formula, space group, case, method, result
AuPuI6, P-1, -, r2SCAN+rVV10, mean atoms-in-molecules (AIM) basin volume for Au 26.8 Å³; mean atoms-in-molecules (AIM) basin volume for Pu 23.1 Å³; mean atoms-in-molecules (AIM) basin volume for I 43.0 Å³
RbTlMgF4, "I4mm, No. 107", T/K = 300, r2SCAN meta-GGA, cubic anharmonic force as a percentage of the harmonic force at classical thermal displacements 20; Γ_4ph as a percentage of Γ_total for heat-carrying phonons 23; coherence contribution to lattice thermal conductivity in percent 17